Calculated properties

Calculations on Sr2NiGe3 in Pmm2 with r2SCAN meta-GGA yield a volume-normalized absorption cross section of a small nanosphere in water (400–700 nm) of 15 μm²/μm³ and a volume-normalized absorption cross section of a small nanosphere in water (700–1350 nm) of 5.3 μm²/μm³.
Calculations on tetragonal Sr-Mg-Ag-Al compound Sr₂MgAg₄Al₃ in #115 with r2SCAN meta-GGA yield a volume-normalized absorption cross section of a small nanosphere in water (400–700 nm) of 33 μm²/μm³ and a volume-normalized absorption cross section of a small nanosphere in water (700–1350 nm) of 4.0 μm²/μm³.
With r2SCAN meta-GGA, we obtain for Mg14ZnGa in P-6m2 a volume-normalized absorption cross section of a small nanosphere in water (400–700 nm) of 4.5 μm²/μm³ and a volume-normalized absorption cross section of a small nanosphere in water (700–1350 nm) of 1.3 μm²/μm³.
With r2SCAN meta-GGA, we obtain for YZr5Zn6 in Immm a volume-normalized absorption cross section of a small nanosphere in water (400–700 nm) of 14 μm²/μm³ and a volume-normalized absorption cross section of a small nanosphere in water (700–1350 nm) of 4.5 μm²/μm³.
With r2SCAN meta-GGA, we obtain for YIr12B6 in R-3m a volume-normalized absorption cross section of a small nanosphere in water (400–700 nm) of 11 μm²/μm³ and a volume-normalized absorption cross section of a small nanosphere in water (700–1350 nm) of 4.0 μm²/μm³.
Calculations on Sr2MgZn3Ga4 in P-4m2 with r2SCAN meta-GGA yield a volume-normalized absorption cross section of a small nanosphere in water (400–700 nm) of 18 μm²/μm³ and a volume-normalized absorption cross section of a small nanosphere in water (700–1350 nm) of 6.1 μm²/μm³.
Calculations on hexagonal Ca-Ni-Al compound CaNiAl₉ in #194 with r2SCAN meta-GGA yield a volume-normalized absorption cross section of a small nanosphere in water (400–700 nm) of 7.6 μm²/μm³ and a volume-normalized absorption cross section of a small nanosphere in water (700–1350 nm) of 2.9 μm²/μm³.
Calculations on orthorhombic Pd-Ga compound PdGa₃ in #63 with r2SCAN meta-GGA yield a volume-normalized absorption cross section of a small nanosphere in water (400–700 nm) of 8.9 μm²/μm³ and a volume-normalized absorption cross section of a small nanosphere in water (700–1350 nm) of 3.2 μm²/μm³.